DFT results

Q: What does r²SCAN+rVV10 give for triclinic C₂₂H₁₆CuN₁₀O₆ (space group P-1)?
A: The principal EFG component Vzz at the Cu site is -12.8 ×10²¹ V/m², the Cu-site field-gradient asymmetry parameter is 0.15, the absolute value of the nuclear quadrupole coupling constant of copper is 68.2 MHz and the highest pure quadrupole resonance frequency of copper is 34.2 MHz.

Q: What does r²SCAN+rVV10 give for trigonal RhLiRb₂Cl₆ (space group P-3m1)?
A: The principal EFG component Vzz at the Rb site is 2.27 ×10²¹ V/m², the Rb-site field-gradient asymmetry parameter is 0.00, the absolute value of the nuclear quadrupole coupling constant of rubidium is 7.32 MHz, the highest pure quadrupole resonance frequency of rubidium is 3.66 MHz, the principal EFG component Vzz at the Li site is 0.039 ×10²¹ V/m² and the Li-site field-gradient asymmetry parameter is 0.00.

Q: What does r²SCAN give for Sr2PdAg3Sn4 (space group P-4m2)?
A: The principal EFG component Vzz at the Sr site is 1.05 ×10²¹ V/m², the Sr-site field-gradient asymmetry parameter is 0.54, the absolute value of the nuclear quadrupole coupling constant of strontium is 7.76 MHz, the highest pure quadrupole resonance frequency of strontium is 1.26 MHz, the principal EFG component Vzz at the Pd site is 1.40 ×10²¹ V/m² and the Pd-site field-gradient asymmetry parameter is 0.00.

Task: estimate the r²SCAN+rVV10 result for rhombohedral RhPtTe₆ (space group R-3).
Answer: principal EFG component Vzz at the Rh site -2.56 ×10²¹ V/m², Rh-site field-gradient asymmetry parameter 0.00, principal EFG component Vzz at the Te site -19.6 ×10²¹ V/m² and Te-site field-gradient asymmetry parameter 0.37

Q: What does r²SCAN give for Ruddlesden-Popper Zn₂K₃F₇?
A: The principal EFG component Vzz at the Zn site is -1.11 ×10²¹ V/m², the Zn-site field-gradient asymmetry parameter is 0.00, the absolute value of the nuclear quadrupole coupling constant of zinc is 3.28 MHz and the highest pure quadrupole resonance frequency of zinc is 0.983 MHz.

Q: What does r²SCAN give for orthorhombic RuMg₂H₄ (space group Cmcm)?
A: The principal EFG component Vzz at the Mg site is 2.56 ×10²¹ V/m², the Mg-site field-gradient asymmetry parameter is 0.89, the absolute value of the nuclear quadrupole coupling constant of magnesium is 12.3 MHz, the highest pure quadrupole resonance frequency of magnesium is 3.31 MHz, the principal EFG component Vzz at the Ru site is -3.09 ×10²¹ V/m² and the Ru-site field-gradient asymmetry parameter is 0.82.

Q: What does r²SCAN give for cubic Ti₈Sr₇BaO₂₄ (space group Pm-3m)?
A: The principal EFG component Vzz at the Ba site is 0.00 ×10²¹ V/m², the principal EFG component Vzz at the Ti site is 0.24 ×10²¹ V/m², the Ti-site field-gradient asymmetry parameter is 0.00, the absolute value of the nuclear quadrupole coupling constant of titanium is 1.46 MHz and the highest pure quadrupole resonance frequency of titanium is 0.313 MHz.

Q: What does r²SCAN give for Ca2VN3 (space group C2/c)?
A: The principal EFG component Vzz at the V site is 3.52 ×10²¹ V/m², the V-site field-gradient asymmetry parameter is 0.93, the absolute value of the nuclear quadrupole coupling constant of vanadium is 4.43 MHz and the highest pure quadrupole resonance frequency of vanadium is 0.859 MHz.

Q: What does r²SCAN give for monoclinic AlGa₈Zn₂ (space group C2/m)?
A: The principal EFG component Vzz at the Zn site is -3.73 ×10²¹ V/m², the Zn-site field-gradient asymmetry parameter is 0.53, the absolute value of the nuclear quadrupole coupling constant of zinc is 11.0 MHz, the highest pure quadrupole resonance frequency of zinc is 3.14 MHz, the principal EFG component Vzz at the Al site is -0.55 ×10²¹ V/m² and the Al-site field-gradient asymmetry parameter is 0.59.

Task: estimate the r²SCAN result for rhombohedral Sc₄C₂Bi (space group R-3m).
Answer: principal EFG component Vzz at the C site 0.59 ×10²¹ V/m², C-site field-gradient asymmetry parameter 0.00, principal EFG component Vzz at the Bi site -80.4 ×10²¹ V/m², Bi-site field-gradient asymmetry parameter 0.00, absolute value of the nuclear quadrupole coupling constant of bismuth 820 MHz and highest pure quadrupole resonance frequency of bismuth 137 MHz

Task: estimate the r²SCAN+rVV10 result for triclinic C₃₄H₂₆F₂N₁₀O₄Pd (space group P-1).
Answer: principal EFG component Vzz at the F site 27.5 ×10²¹ V/m² and F-site field-gradient asymmetry parameter 0.19

Q: What does r²SCAN give for cubic InV₆Sb (space group Pm-3)?
A: The principal EFG component Vzz at the V site is -2.74 ×10²¹ V/m², the V-site field-gradient asymmetry parameter is 0.96, the absolute value of the nuclear quadrupole coupling constant of vanadium is 3.44 MHz, the highest pure quadrupole resonance frequency of vanadium is 0.664 MHz, the principal EFG component Vzz at the In site is 2.44 ×10²¹ V/m² and the In-site field-gradient asymmetry parameter is 0.00.